Simulation summary

We ran r2SCAN on YRh2Ge [P63/mmc] and found that its average Bader volume of Y is 15.0 Å^3, its average Bader volume of Rh is 19.3 Å^3 and its average Bader volume of Ge is 14.9 Å^3.

When a sheet of 2H-NbTe2 (1L) is calculated with rVV10, the cleavage energy Ecl is 0.53 J m-2.

When a Cu3PSe4(010)/SrAgP(0001) stack is calculated with r²SCAN+rVV10 with HSE06 band edges, the VBM of the film relative to the substrate is -0.90 eV and the CBM of the film relative to the substrate is -0.77 eV.

When Ta2NbW2Mo4 [C2/m] is calculated with r2SCAN, the theoretical energy gap is 0.00 eV.

We ran PET-MAD-S 1.6 (machine-learned potential) on Cs2SeF2BrCl3 [Fmm2] and found that its formation energy from the elements is -1.68 eV atom⁻¹.

When the YFe2Si2 (103) surface [I4/mmm] is calculated with r2SCAN, the vacuum work function is 3.90 eV.

When Tb2MnGa6 [Fm-3m] is calculated with r2SCAN, the reflectivity for light of wavelength 450 nm is 54 %, the reflectivity for light of wavelength 550 nm is 53 %, the reflectivity for light of wavelength 633 nm is 55 % and the reflectivity for light of wavelength 650 nm is 54 %.

We ran HSE06 on La6Ge3SeS2 [C2/m] and found that its theoretical energy gap is 0.00 eV.

We ran r2SCAN on Sr4Au3Sn [Pmm2] and found that its average net Bader charge per Sr atom is 1.35 e, its average net Bader charge per Au atom is -1.37 e and its average net Bader charge per Sn atom is -1.30 e.

When FeGeF6 [R-3] is calculated with r²SCAN+rVV10, the magnetic moment per atom is 0.50 Bohr magnetons per atom.

We ran r²SCAN+rVV10 on a-MgO-Al2O3-SiO2-Na2O (25.3 mol% SiO2, 19.6 mol% Al2O3 and 7 mol% Na2O, balance MgO) (remark: a learned potential made the glass) and found that its average BEC of Al is 2.56 e, its average BEC of Mg is 1.97 e, its average BEC of Na is 1.09 e, its average BEC of O is -1.73 e and its average BEC of Si is 2.93 e.

When Sr3As2F [C2/c] is calculated with r²SCAN+rVV10 shifted to the HSE06 gap, the refractive index nb at 589 nm is 2.63, the n(589 nm) at 38° from c is 2.73 and the 589 nm refractive index along an indicatrix axis inclined at 48° to a is 3.27.

We ran r2SCAN on Y2V4Al3C3 [C2/c] and found that its formation energy from the elements is -0.60 eV atom⁻¹.

When amorphous Ta2O5-doped TiO2 (5.8 mol% Ta2O5) is calculated with r²SCAN+rVV10 (remark: a learned potential made the glass), the average BEC of O is -2.67 e, the average BEC of Ta is 6.56 e and the average BEC of Ti is 5.36 e.

We ran HSE06 with spin–orbit coupling on holes in Ca2CuZn2P3 [P6_3/mmc] and found that its thermoelectric power (TEP) at 300 K with doping of 1e+18 per cubic centimetre is 441 μV/K, its thermoelectric power (TEP) at 300 K with doping of 1e+19 per cubic centimetre is 252 μV/K and its thermoelectric power (TEP) at 300 K with doping of 1e+20 per cubic centimetre is 101 μV/K.

When Sc3Ru2Ge3 [Cmcm] is calculated with r2SCAN, the volume per atom is 17.7 A^3/atom.

We ran r²SCAN+rVV10 on La4Bi2N [P2_1/m] and found that its Vzz(N) is -0.85 ×10²¹ V/m², its electric field gradient asymmetry η at the nitrogen nucleus is 0.33, its abs(CQ) for N is 0.419 MHz and its highest nuclear quadrupole resonance frequency of nitrogen is 0.349 MHz.

When Cm2SeF4 [R-3m] is calculated with r²SCAN shifted to the HSE06 gap, the direct absorption edge (α = 1 μm⁻¹) is 4.39 eV, the theoretical onset–gap separation (E_onset − E_gap) is 0.00 eV, the direct absorption edge (α = 10 μm⁻¹) is 4.51 eV, the 589 nm absorption coefficient due to k-conserving transitions is 0.00 per μm and the ideal solar cell efficiency for a 0.5 μm thick absorber with direct absorption only is 0.0 %.

We ran r2SCAN on YPd4Cu3 [P4/mmm] and found that its yttrium 4d density of states at the Fermi energy per eV per yttrium atom is 0.50, its palladium 4d density of states at the Fermi energy per eV per palladium atom is 0.14 and its copper 3d density of states at the Fermi energy per eV per copper atom is 0.14.

We ran r²SCAN+rVV10 on a-La2O3-BaO (49.3 mol% La2O3, balance BaO) (remark: a learned potential made the glass) and found that its vibrational specific heat (harmonic, T = 100 K) is 0.184 J/g·K, its vibrational specific heat (harmonic, T = 150 K) is 0.246 J/g·K, its vibrational specific heat (harmonic, T = 200 K) is 0.283 J/g·K, its vibrational specific heat (harmonic, T = 250 K) is 0.307 J/g·K, its vibrational specific heat (harmonic, T = 300 K) is 0.321 J/g·K and its vibrational specific heat (harmonic, T = 400 K) is 0.338 J/g·K.

We ran r²SCAN with spin–orbit coupling on electrons in ZnC8O4F4·4H2O [P-1] (remark: The electrons are so heavy that they may hop rather than move in bands, which the calculation assumes) and found that its thermoelectric power (TEP) at 900 K with doping of 1e+18 per cubic centimetre is -747 μV/K, its thermoelectric power (TEP) at 900 K with doping of 1e+19 per cubic centimetre is -549 μV/K, its thermoelectric power (TEP) at 900 K with doping of 1e+20 per cubic centimetre is -349 μV/K and its thermoelectric power (TEP) at 900 K with doping of 1e+21 per cubic centimetre is -142 μV/K.

When Ba3YIrO6 [R-3c] is calculated with r2SCAN, the first moment of the normalized barium partial phonon density of states is 110 cm-1, the first moment of the normalized yttrium partial phonon density of states is 207 cm-1, the first moment of the normalized iridium partial phonon density of states is 172 cm-1 and the first moment of the normalized oxygen partial phonon density of states is 373 cm-1.

When Sr5Pt2Ag2 [Cmce] is calculated with r2SCAN, the strontium 4d density of states at the Fermi energy per eV per strontium atom is 0.47, the platinum 5d density of states at the Fermi energy per eV per platinum atom is 0.12 and the silver 4d density of states at the Fermi energy per eV per silver atom is 0.016.

When CaLaPt2As2 [P-3m1] is calculated with r²SCAN+rVV10, the volume per atom is 21.7 A^3/atom.

When MoRhPt3 [Cm] is calculated with r2SCAN, the molybdenum 4d density of states at the Fermi energy per eV per molybdenum atom is 0.89, the rhodium 4d density of states at the Fermi energy per eV per rhodium atom is 0.91 and the platinum 5d density of states at the Fermi energy per eV per platinum atom is 0.55.

We ran r2SCAN on F on O's site next to Ga on Al's site in theta-Al2O3 [C2/m] and found that its metastable (+/0) level relative to the valence band maximum is 4.53 eV and its metastable (0/−) level relative to the valence band maximum is 4.16 eV.

We ran r2SCAN on MgInSn4 [C2/m] and found that its imaginary dielectric function ε2 (interband only) at 0.5 eV is 152, its imaginary dielectric function ε2 (interband only) at 0.75 eV is 94, its imaginary dielectric function ε2 (interband only) at 1 eV is 62, its imaginary dielectric function ε2 (interband only) at 1.25 eV is 43, its imaginary dielectric function ε2 (interband only) at 1.5 eV is 29 and its imaginary dielectric function ε2 (interband only) at 2 eV is 20.

We ran r²SCAN+rVV10 on Cmcm ZrSi2(021) on Cmcm V2B3(010) and found that its work per unit area to separate the interface into two free surfaces is 4.20 J m-2, its shortest interatomic distance across the interface is 2.12 Å and its CPD is 0.73 eV.

We ran r2SCAN on TiTa2B6 [P6/mmm] and found that its volumetric mass density is 9.83 g cm⁻³, its formation energy with respect to competing phases is 19 meV per atom, its crystal binding energy relative to isolated atoms is 7.27 eV atom⁻¹ and its Fermi-level density of states is 0.23 per eV per atom.

We ran r²SCAN+rVV10 shifted to the HSE06 gap on Tl2PbGeCl6 [C2/m] and found that its theoretical onset–gap separation (E_onset − E_gap) is 0.09 eV, its direct absorption edge (α = 10 μm⁻¹) is 3.42 eV, its 589 nm absorption coefficient due to k-conserving transitions is 0.00 per μm and its ideal solar cell efficiency for a 0.5 μm thick absorber with direct absorption only is 8.8 %.

We ran HLE16 on C4H9NO4Te [Pc] and found that its theoretical minimum direct band gap is 3.649 eV.

We ran HSE06 on Yb2CoOsO6 [P-1] and found that its max. abs. magnetic moment per Co atom (within atomic spheres) is 2.58 μ_B, its max. abs. magnetic moment per Os atom (within atomic spheres) is 0.99 μ_B and its max. abs. magnetic moment per Yb atom (within atomic spheres) is 0.95 μ_B.